tetragonal cesium superoxide [I4/mmm] / SevenNet-0 (machine-learned potential) / volume of the conventional unit cell (6 atoms) 146.3 Å³
Mg15Ni14O32 [R32] / r2SCAN+U / volume of the conventional unit cell (hexagonal axes, 183 atoms) 1728 Å³
FeGe2Mo5 [P-4m2] / PET-OMat-S (machine-learned potential) / volume of the conventional unit cell 117.1 Å³ / number of atoms in the cell 8 / volume per atom 14.64 Å³
ZrSSe [P3m1] / PET-OMAD-S+D3(BJ) (machine-learned potential) / volume of the conventional unit cell (Z = 1) 64.57 Å³